First-principles data

r2SCAN predicts that ScCo$_2$GeC (#63) has a quadrupole coupling size (Co) of 45.6 MHz, a highest NQR line (Co) of 9.76 MHz, a field gradient Vzz (Ge) of 7.04 ×10²¹ V/m², a field gradient's asymmetry (Ge) of 0.28, a quadrupole coupling size (Ge) of 33.4 MHz and a highest NQR line (Ge) of 5.52 MHz.